Simulation summary

- GaHf3Mn2 (P4/mmm, no. 123): DFT-r2SCAN distance to the convex hull 142 meV atom⁻¹, crystal binding energy relative to isolated atoms 4.92 eV per atom, electronic DOS g(E_F) 0.49 per eV per atom, Sommerfeld constant without mass enhancement 6.96 mJ/(mol K²), crystallographic density D_x 12 g cm⁻³, formation enthalpy with spin-orbit coupling -0.196 eV per atom
- GePTa4 (P4/mcc, no. 124): DFT-r2SCAN distance to the convex hull 87 meV atom⁻¹, crystal binding energy relative to isolated atoms 7.04 eV per atom, electronic DOS g(E_F) 0.53 per eV per atom, Sommerfeld constant without mass enhancement 7.44 mJ/(mol K²), crystallographic density D_x 14.25 g cm⁻³, formation enthalpy with spin-orbit coupling -0.533 eV per atom
- Se3SiSn (P-31m, no. 162): r²SCAN+rVV10 distance to the convex hull 49 meV atom⁻¹, crystal binding energy relative to isolated atoms 3.72 eV per atom, electronic DOS g(E_F) 0.38 per eV per atom, Sommerfeld constant without mass enhancement 4.50 mJ/(mol K²), crystallographic density D_x 4.99 g cm⁻³, formation enthalpy with spin-orbit coupling -0.440 eV per atom
- Nb6PtAu (Pm-3): DFT-r2SCAN distance to the convex hull 12 meV atom⁻¹, crystal binding energy relative to isolated atoms 6.26 eV per atom, electronic DOS g(E_F) 1.25 per eV per atom, Sommerfeld constant without mass enhancement 23.52 mJ/(mol K²), crystallographic density D_x 11.25 g cm⁻³, formation enthalpy with spin-orbit coupling -0.316 eV per atom
- Cu3P8Zr4 (P-4m2, no. 115): DFT-r2SCAN distance to the convex hull 25 meV atom⁻¹, crystal binding energy relative to isolated atoms 5.01 eV per atom, electronic DOS g(E_F) 0.26 per eV per atom, Sommerfeld constant without mass enhancement 9.0 mJ/(mol K²), crystallographic density D_x 5.66 g cm⁻³
- LaMg2Au2Zn2 (R-3m): DFT-r2SCAN distance to the convex hull 40 meV atom⁻¹, crystal binding energy relative to isolated atoms 2.98 eV per atom, electronic DOS g(E_F) 0.66 per eV per atom, Sommerfeld constant without mass enhancement 10.92 mJ/(mol K²), crystallographic density D_x 8.06 g cm⁻³, formation enthalpy with spin-orbit coupling -0.553 eV per atom
- Pd2ScSi2 (P4/nmm, no. 129): DFT-r2SCAN distance to the convex hull 66 meV atom⁻¹, crystal binding energy relative to isolated atoms 5.09 eV per atom, electronic DOS g(E_F) 0.51 per eV per atom, Sommerfeld constant without mass enhancement 6.00 mJ/(mol K²), crystallographic density D_x 6.47 g cm⁻³
- CaSr2Zn3 (P4/mmm, no. 123): DFT-r2SCAN distance to the convex hull 47 meV atom⁻¹, crystal binding energy relative to isolated atoms 1.86 eV per atom, electronic DOS g(E_F) 0.69 per eV per atom, Sommerfeld constant without mass enhancement 9.72 mJ/(mol K²), crystallographic density D_x 4.12 g cm⁻³
- AuCe2Ni3Sn4 (P-4m2, no. 115): DFT-r2SCAN distance to the convex hull 30 meV atom⁻¹, crystal binding energy relative to isolated atoms 4.39 eV per atom, electronic DOS g(E_F) 0.55 per eV per atom, Sommerfeld constant without mass enhancement 13.0 mJ/(mol K²), crystallographic density D_x 9.00 g cm⁻³, formation enthalpy with spin-orbit coupling -0.557 eV per atom
- V2AlC (R-3m): DFT-r2SCAN distance to the convex hull 95 meV atom⁻¹, crystal binding energy relative to isolated atoms 5.63 eV per atom, electronic DOS g(E_F) 0.88 per eV per atom, Sommerfeld constant without mass enhancement 8.24 mJ/(mol K²), crystallographic density D_x 4.84 g cm⁻³; vs lab value: V2AlC (MAX phase, P63/mmc): Sommerfeld coefficient = 9.08 mJ/(mol K²) (low-temperature heat capacity), density = 4.87 g/cm³ (single crystal, theoretical density from lattice constants)
- CaRh2Sb2 (C2/m): DFT-r2SCAN distance to the convex hull 50 meV atom⁻¹, crystal binding energy relative to isolated atoms 4.34 eV per atom, electronic DOS g(E_F) 0.34 per eV per atom, Sommerfeld constant without mass enhancement 4.05 mJ/(mol K²), crystallographic density D_x 7.38 g cm⁻³, formation enthalpy with spin-orbit coupling -0.726 eV per atom
- NiB (Cmcm): DFT-r2SCAN distance to the convex hull 2 meV atom⁻¹, crystal binding energy relative to isolated atoms 5.67 eV per atom, electronic DOS g(E_F) 0.26 per eV per atom, Sommerfeld constant without mass enhancement 1.22 mJ/(mol K²), crystallographic density D_x 7.31 g cm⁻³; vs lab value: density = 7.13 g/cm³ (CrB type)
- La4Co3Ge8 (Pmm2): DFT-r2SCAN distance to the convex hull 26 meV atom⁻¹, crystal binding energy relative to isolated atoms 4.72 eV per atom, electronic DOS g(E_F) 0.49 per eV per atom, Sommerfeld constant without mass enhancement 17.4 mJ/(mol K²), crystallographic density D_x 7.10 g cm⁻³
- Si3ZnZr5 (P6_3/mcm, no. 193): DFT-r2SCAN distance to the convex hull 99 meV atom⁻¹, crystal binding energy relative to isolated atoms 5.62 eV per atom, electronic DOS g(E_F) 0.75 per eV per atom, Sommerfeld constant without mass enhancement 15.93 mJ/(mol K²), crystallographic density D_x 6.09 g cm⁻³
- GaLa5Ni2 (I4/mcm, no. 140): DFT-r2SCAN distance to the convex hull 19 meV atom⁻¹, crystal binding energy relative to isolated atoms 4.29 eV per atom, electronic DOS g(E_F) 0.68 per eV per atom, Sommerfeld constant without mass enhancement 12.72 mJ/(mol K²), crystallographic density D_x 6.81 g cm⁻³
- AgMg3Pd4 (R-3m, no. 166): DFT-r2SCAN distance to the convex hull 5 meV atom⁻¹, crystal binding energy relative to isolated atoms 3.64 eV per atom, electronic DOS g(E_F) 0.38 per eV per atom, Sommerfeld constant without mass enhancement 7.20 mJ/(mol K²), crystallographic density D_x 8.01 g cm⁻³
- Al4Sc5Y (P4/mmm, no. 123): DFT-r2SCAN distance to the convex hull 55 meV atom⁻¹, crystal binding energy relative to isolated atoms 4.23 eV per atom, electronic DOS g(E_F) 0.61 per eV per atom, Sommerfeld constant without mass enhancement 14.4 mJ/(mol K²), crystallographic density D_x 3.31 g cm⁻³
- AuFe4Pt5 (P4/mmm, no. 123): DFT-r2SCAN distance to the convex hull 19 meV atom⁻¹, crystal binding energy relative to isolated atoms 5.33 eV per atom, electronic DOS g(E_F) 0.63 per eV per atom, Sommerfeld constant without mass enhancement 14.8 mJ/(mol K²), crystallographic density D_x 16.06 g cm⁻³, formation enthalpy with spin-orbit coupling -0.264 eV per atom
- Al4PdSi3Sr2 (P-4m2, no. 115): DFT-r2SCAN distance to the convex hull 95 meV atom⁻¹, crystal binding energy relative to isolated atoms 4.02 eV per atom, electronic DOS g(E_F) 0.22 per eV per atom, Sommerfeld constant without mass enhancement 5.1 mJ/(mol K²), crystallographic density D_x 3.92 g cm⁻³
- Pd2SrZn3 (P6/mmm, no. 191): DFT-r2SCAN distance to the convex hull 0.0 meV atom⁻¹, crystal binding energy relative to isolated atoms 2.96 eV per atom, electronic DOS g(E_F) 0.42 per eV per atom, Sommerfeld constant without mass enhancement 5.94 mJ/(mol K²), crystallographic density D_x 7.50 g cm⁻³
- Al5Pd4Ru (P4/mmm, no. 123): DFT-r2SCAN distance to the convex hull 27 meV atom⁻¹, crystal binding energy relative to isolated atoms 4.96 eV per atom, electronic DOS g(E_F) 0.25 per eV per atom, Sommerfeld constant without mass enhancement 5.9 mJ/(mol K²), crystallographic density D_x 7.85 g cm⁻³
- Ag3Ca4Pd2 (P-3m1, no. 164): DFT-r2SCAN distance to the convex hull 56 meV atom⁻¹, crystal binding energy relative to isolated atoms 3.21 eV per atom, electronic DOS g(E_F) 0.40 per eV per atom, Sommerfeld constant without mass enhancement 8.46 mJ/(mol K²), crystallographic density D_x 5.63 g cm⁻³
- Sr2MgZn3 (Imm2): DFT-r2SCAN distance to the convex hull 48 meV atom⁻¹, crystal binding energy relative to isolated atoms 1.78 eV per atom, electronic DOS g(E_F) 0.72 per eV per atom, Sommerfeld constant without mass enhancement 10.14 mJ/(mol K²), crystallographic density D_x 4.00 g cm⁻³
- Sc3NiPd2Sn3 (P-62m): DFT-r2SCAN distance to the convex hull 0.0 meV atom⁻¹, crystal binding energy relative to isolated atoms 4.68 eV per atom, electronic DOS g(E_F) 0.26 per eV per atom, Sommerfeld constant without mass enhancement 5.40 mJ/(mol K²), crystallographic density D_x 7.53 g cm⁻³, formation enthalpy with spin-orbit coupling -0.824 eV per atom
- MgMo2Si2 (P4/mbm): DFT-r2SCAN distance to the convex hull 3 meV atom⁻¹, crystal binding energy relative to isolated atoms 4.81 eV per atom, electronic DOS g(E_F) 0.14 per eV per atom, Sommerfeld constant without mass enhancement 1.65 mJ/(mol K²), crystallographic density D_x 6.24 g cm⁻³
- GaNi5 (C2/m, no. 12): DFT-r2SCAN distance to the convex hull 30 meV atom⁻¹, crystal binding energy relative to isolated atoms 4.51 eV per atom, electronic DOS g(E_F) 0.88 per eV per atom, Sommerfeld constant without mass enhancement 12.48 mJ/(mol K²), crystallographic density D_x 9.22 g cm⁻³
- AsNNb3 (Cmcm, no. 63): DFT-r2SCAN distance to the convex hull 90 meV atom⁻¹, crystal binding energy relative to isolated atoms 6.25 eV per atom, electronic DOS g(E_F) 0.50 per eV per atom, Sommerfeld constant without mass enhancement 5.85 mJ/(mol K²), crystallographic density D_x 8.39 g cm⁻³
- Ta2TeSe8 (I422): r²SCAN+rVV10 distance to the convex hull 16 meV atom⁻¹, crystal binding energy relative to isolated atoms 4.25 eV per atom, electronic DOS g(E_F) 0.08 per eV per atom, Sommerfeld constant without mass enhancement 2.2 mJ/(mol K²), crystallographic density D_x 6.47 g cm⁻³, formation enthalpy with spin-orbit coupling -0.537 eV per atom
- VFe4Ga (C2/m): DFT-r2SCAN distance to the convex hull 46 meV atom⁻¹, crystal binding energy relative to isolated atoms 4.46 eV per atom, electronic DOS g(E_F) 0.59 per eV per atom, Sommerfeld constant without mass enhancement 8.40 mJ/(mol K²), crystallographic density D_x 7.75 g cm⁻³
- AgRh2Sr5 (I4/mcm, no. 140): DFT-r2SCAN distance to the convex hull 0.0 meV atom⁻¹, crystal binding energy relative to isolated atoms 3.07 eV per atom, electronic DOS g(E_F) 0.66 per eV per atom, Sommerfeld constant without mass enhancement 12.48 mJ/(mol K²), crystallographic density D_x 4.92 g cm⁻³
- CrPt2Si3 (Pmc2_1, no. 26): DFT-r2SCAN distance to the convex hull 25 meV atom⁻¹, crystal binding energy relative to isolated atoms 5.32 eV per atom, electronic DOS g(E_F) 0.12 per eV per atom, Sommerfeld constant without mass enhancement 1.68 mJ/(mol K²), crystallographic density D_x 10.48 g cm⁻³, formation enthalpy with spin-orbit coupling -0.498 eV per atom
- Sc3BiP2 (P63/mmc): DFT-r2SCAN distance to the convex hull 6 meV atom⁻¹, crystal binding energy relative to isolated atoms 4.93 eV per atom, electronic DOS g(E_F) 0.38 per eV per atom, Sommerfeld constant without mass enhancement 5.34 mJ/(mol K²), crystallographic density D_x 5.30 g cm⁻³, formation enthalpy with spin-orbit coupling -1.403 eV per atom